Computed values

B$_3$K$_2$O$_8$Sb [P2$_1$/c, No. 14] / r²SCAN / 50 K vibrational entropy 18 J/(mol K) / 100 K vibrational entropy 63 J/(mol K) / 200 K vibrational entropy 153 J/(mol K) / 298 K vibrational entropy 230 J/(mol K) / 600 K vibrational entropy 412 J/(mol K) / 1000 K vibrational entropy 571 J/(mol K)
K6Si2O7 [P21/c] / r²SCAN / 50 K vibrational entropy 38 J/(mol K) / 100 K vibrational entropy 125 J/(mol K) / 200 K vibrational entropy 273 J/(mol K) / 298 K vibrational entropy 382 J/(mol K) / 600 K vibrational entropy 609 J/(mol K) / 1000 K vibrational entropy 790 J/(mol K)
In$_2$Pt [Fm$\bar{3}$m, No. 225] / r²SCAN / 50 K vibrational entropy 20.1 J/(mol K) / 100 K vibrational entropy 54.0 J/(mol K) / 200 K vibrational entropy 99.9 J/(mol K) / 298 K vibrational entropy 128.7 J/(mol K) / 600 K vibrational entropy 180.3 J/(mol K) / 1000 K vibrational entropy 218.4 J/(mol K)
CdSeTe$_4$Zn$_4$ [Imm2, No. 44] / r2SCAN+rVV10 / 50 K vibrational entropy 71 J/(mol K) / 100 K vibrational entropy 172 J/(mol K) / 200 K vibrational entropy 318 J/(mol K) / 298 K vibrational entropy 413 J/(mol K) / 600 K vibrational entropy 583 J/(mol K) / 1000 K vibrational entropy 710 J/(mol K)
MnO$_{24}$P$_6$Zr$_4$ [R$\bar{3}$, No. 148] / r2SCAN+U / 50 K vibrational entropy 46 J/(mol K) / 100 K vibrational entropy 161 J/(mol K) / 200 K vibrational entropy 399 J/(mol K) / 298 K vibrational entropy 602 J/(mol K) / 600 K vibrational entropy 1071 J/(mol K) / 1000 K vibrational entropy 1474 J/(mol K)
Ba2VO3F [Pmmn] / r2SCAN+U / 50 K vibrational entropy 16.1 J/(mol K) / 100 K vibrational entropy 56.0 J/(mol K) / 200 K vibrational entropy 129.5 J/(mol K) / 298 K vibrational entropy 185.5 J/(mol K) / 600 K vibrational entropy 297.5 J/(mol K) / 1000 K vibrational entropy 384.3 J/(mol K)
Cu$_4$KS$_3$ [P4/mmm, No. 123] / r²SCAN / 50 K vibrational entropy 47.2 J/(mol K) / 100 K vibrational entropy 122.4 J/(mol K) / 200 K vibrational entropy 232.8 J/(mol K) / 298 K vibrational entropy 305.6 J/(mol K) / 600 K vibrational entropy 440.8 J/(mol K) / 1000 K vibrational entropy 542.4 J/(mol K)
RbMnSb [P4/nmm] / r2SCAN+rVV10 / 50 K vibrational entropy 22.2 J/(mol K) / 100 K vibrational entropy 56.7 J/(mol K) / 200 K vibrational entropy 102.6 J/(mol K) / 298 K vibrational entropy 131.1 J/(mol K) / 600 K vibrational entropy 182.7 J/(mol K) / 1000 K vibrational entropy 220.8 J/(mol K)
P$_2$PtS$_6$ [R3, No. 146] / r2SCAN+rVV10 / 50 K vibrational entropy 18.9 J/(mol K) / 100 K vibrational entropy 63.9 J/(mol K) / 200 K vibrational entropy 152.1 J/(mol K) / 298 K vibrational entropy 221.4 J/(mol K) / 600 K vibrational entropy 363.6 J/(mol K) / 1000 K vibrational entropy 474.3 J/(mol K)
Ag$_5$Ba$_2$Se$_6$Y [C2/m, No. 12] / r2SCAN+rVV10 / 50 K vibrational entropy 119 J/(mol K) / 100 K vibrational entropy 280 J/(mol K) / 200 K vibrational entropy 494 J/(mol K) / 298 K vibrational entropy 629 J/(mol K) / 600 K vibrational entropy 869 J/(mol K) / 1000 K vibrational entropy 1047 J/(mol K)
YScF6 [Fm-3m] / r²SCAN / 50 K vibrational entropy 25.6 J/(mol K) / 100 K vibrational entropy 75.2 J/(mol K) / 200 K vibrational entropy 161.6 J/(mol K) / 298 K vibrational entropy 225.6 J/(mol K) / 600 K vibrational entropy 353.6 J/(mol K) / 1000 K vibrational entropy 452.8 J/(mol K)
Ag$_2$BaF$_2$S$_2$Sr [P4mm, No. 99] / r²SCAN / 50 K vibrational entropy 45.6 J/(mol K) / 100 K vibrational entropy 116.0 J/(mol K) / 200 K vibrational entropy 224.8 J/(mol K) / 298 K vibrational entropy 297.6 J/(mol K) / 600 K vibrational entropy 432.8 J/(mol K) / 1000 K vibrational entropy 533.6 J/(mol K)